Simulation summary

Formula  Space group  Case  Theory  Remark  Result  lab value
ZrSiC2  P3m1, #156  -  PBEsol  doubtful  mean electronic dielectric constant ε_∞ 15.42; mean phonon thermal conductivity κ_ph at a temperature of 300 K 35.36 W/m·K; basal-plane (⊥ c) lattice thermal conductivity at room temperature 42.92 W/m·K; lattice thermal conductivity parallel to c (300 K) 20.25 W/m·K; mean κ_lat of the monoisotopic crystal at room temperature 37.36 W/m·K; zero-frequency electronic refractive index (directional average) 3.926  -
fluorite TiO2  Fm-3m  -  PBEsol  -  mean electronic dielectric constant ε_∞ 10.03; zero-frequency electronic refractive index (directional average) 3.167; n_e − n_o 0.000  TiO2 (phase not stated): refractive index = 2.9 (at 488 nm, 298 K); TiO2 (rutile, P42/mnm): electronic permittivity = 7 (single crystal, direction not clearly stated), size of the birefringence = 0.29 (at 589 nm, uniaxial positive)
Na8S3O  Pm-3m, #221  -  PBEsol  -  mean electronic dielectric constant ε_∞ 3.577; zero-frequency electronic refractive index (directional average) 1.891; n_e − n_o 0.000  -
ScIn2N3  P-3m1, #164  -  PBEsol  doubtful  mean electronic dielectric constant ε_∞ 9.555; zero-frequency electronic refractive index (directional average) 3.091  -
InBN2  P-4m2, #115  -3% biaxial strain in the (001) plane  PBEsol  doubtful  mean electronic dielectric constant ε_∞ 9.431; mean phonon thermal conductivity κ_ph at a temperature of 300 K 65.66 W/m·K; basal-plane (⊥ c) lattice thermal conductivity at room temperature 76.09 W/m·K; lattice thermal conductivity parallel to c (300 K) 44.81 W/m·K; mean κ_lat of the monoisotopic crystal at room temperature 66.73 W/m·K; zero-frequency electronic refractive index (directional average) 3.071  -
K4ClF3  Pm-3m  -  PBEsol  -  mean electronic dielectric constant ε_∞ 2.103; zero-frequency electronic refractive index (directional average) 1.450; n_e − n_o 0.000  -
α-sodium cobalt oxide  -  -  PBE  doubtful  mean electronic dielectric constant ε_∞ 7.809  -
hafnium oxide  P42/nmc, #137  -  PBEsol  -  mean electronic dielectric constant ε_∞ 5.133; zero-frequency electronic refractive index (directional average) 2.266  HfO2 (phase not stated): electronic permittivity = 4 (from refractive index squared), refractive index = 1.95 (infrared)
GaBPSb  P3m1, #156  -  PBEsol  doubtful  mean electronic dielectric constant ε_∞ 11.45; mean phonon thermal conductivity κ_ph at a temperature of 300 K 67.22 W/m·K; basal-plane (⊥ c) lattice thermal conductivity at room temperature 73.39 W/m·K; lattice thermal conductivity parallel to c (300 K) 54.90 W/m·K; mean κ_lat of the monoisotopic crystal at room temperature 70.99 W/m·K; zero-frequency electronic refractive index (directional average) 3.384  -
lanthanum dititanate pyrochlore  -  -  PBEsol  -  mean electronic dielectric constant ε_∞ 6.196; zero-frequency electronic refractive index (directional average) 2.489; n_e − n_o 0.000  -
cubic barium zirconate  -  -  LDA  -  mean electronic dielectric constant ε_∞ 4.930  electronic permittivity = 4
Ca4TeS3  Pm-3m, #221  -  PBE  -  mean electronic dielectric constant ε_∞ 5.452; zero-frequency electronic refractive index (directional average) 2.335; n_e − n_o 0.000  -
Ba2AsCl  R-3m, #166  -  PBEsol  doubtful  mean electronic dielectric constant ε_∞ 6.372; mean phonon thermal conductivity κ_ph at a temperature of 300 K 1.508 W/m·K; basal-plane (⊥ c) lattice thermal conductivity at room temperature 1.857 W/m·K; lattice thermal conductivity parallel to c (300 K) 0.810 W/m·K; mean κ_lat of the monoisotopic crystal at room temperature 1.512 W/m·K; zero-frequency electronic refractive index (directional average) 2.524  -
B4PAsSb2  I-42m, #121  -  PBEsol  doubtful  mean electronic dielectric constant ε_∞ 10.99; mean phonon thermal conductivity κ_ph at a temperature of 300 K 151.0 W/m·K; basal-plane (⊥ c) lattice thermal conductivity at room temperature 161.5 W/m·K; lattice thermal conductivity parallel to c (300 K) 129.9 W/m·K; mean κ_lat of the monoisotopic crystal at room temperature 170.5 W/m·K; zero-frequency electronic refractive index (directional average) 3.315  -
Li8SeS3  Pm-3m  -  PBEsol  -  mean electronic dielectric constant ε_∞ 4.083; mean phonon thermal conductivity κ_ph at a temperature of 300 K 7.488 W/m·K; mean κ_lat of the monoisotopic crystal at room temperature 7.820 W/m·K; zero-frequency electronic refractive index (directional average) 2.021; n_e − n_o 0.000  -
TiSiC2  R3m, #160  -  PBEsol  -  mean electronic dielectric constant ε_∞ 13.29; zero-frequency electronic refractive index (directional average) 3.645  -
AlB2N2P  I-4m2, #119  -  PBE  doubtful  mean electronic dielectric constant ε_∞ 7.056; zero-frequency electronic refractive index (directional average) 2.656  -